Calculated properties

Mg₂LiInSe₄ (Cm, no. 8) was studied in DFT-PBEsol, where its volume of the unit cell (16 atoms) equals 415.5 Å³.
Within r2SCAN+rVV10, Zn₂In₂Se₅ (I4̄, no. 82) is found to have a cell volume (144 atoms) of 3720 Å³.
Within r2SCAN+rVV10, TlDyS2 (R-3m) is found to have a unit cell volume (hexagonal axes) of 307.6 Å³, a number of formula units Z of 3 and a volume per atom of 25.63 Å³.
Within DFT-r2SCAN, Pd₆Ag₅Ga (Immm, no. 71) is found to have a unit cell volume (Z = 2) of 379.4 Å³.
Within DFT-r2SCAN, BaAgAs (P6₃/mmc, no. 194) is found to have a cell volume of 167.0 Å³ and a number of formula units Z of 2.
BaPd₄Sb₄ (Cmcm, no. 63) was studied in DFT-r2SCAN, where its unit cell volume equals 855.4 Å³ and its number of atoms in the cell equals 36.
Sr₃CaCu₂ (C2/m, no. 12) was studied in DFT-r2SCAN, where its unit-cell volume (24 atoms) equals 878.2 Å³.
strontium zincate (P3₁21, no. 152) was studied in DFT-PBEsol, where its volume of the unit cell equals 179.7 Å³ and its number of formula units Z equals 3.
Cd₅S₄Te (R3m, no. 160) was studied in DFT-r2SCAN, where its unit cell volume (hexagonal axes) equals 815.3 Å³ and its number of atoms in the cell equals 30.
alpha-quartz germanium(IV) oxide (P3₂21, no. 154) was studied in PW91, where its unit cell volume (Z = 3) equals 129.6 Å³ and its volume per atom equals 14.40 Å³.
Within r2SCAN+U, CsMo₃O₈ (P3̄m1, no. 164) is found to have a unit cell volume of 237.7 Å³ and a number of atoms in the cell of 12.
Dy₂CuGe₄O₁₂ (P1̄, no. 2) was studied in r2SCAN+rVV10, where its unit cell volume (19 atoms) equals 246.6 Å³ and its volume per atom equals 12.98 Å³.